r²SCAN+U predicts that Al10FeMo9O30 in P1 has a unit cell volume of 594.5 Å³ and a number of formula units Z of 1.